Crystal & Space group & Method & Shear modulus [GPa] & Young's modulus [GPa] & Poisson ratio & Density [g/cm³] & Hydrostatic bulk modulus [GPa] & Universal anisotropy index & observed \\
\hline
Mg$_3$RhAg$_2$In$_3$ & P$\bar{6}$2m & r2SCAN meta-GGA & 31.5 & 82.9 & 0.32 & 7.00 & 73.4 & 0.18 & - \\
Na$_4$CoO$_4$ & P$\bar{1}$ & r²SCAN+U & 27.9 & 72.0 & 0.29 & 2.94 & 56.8 & 0.47 & density = 2.87 g/cm³ (triclinic, directly measured, not X-ray density) \\
SrMg$_2$F$_6$ & P$\bar{3}$1m & r2SCAN meta-GGA & 33.5 & 87.3 & 0.30 & 3.39 & 72.7 & 1.0 & - \\
Sr$_5$Ga$_2$As & I4/mcm & r2SCAN meta-GGA & 16.8 & 42.3 & 0.26 & 4.09 & 29.3 & 0.74 & - \\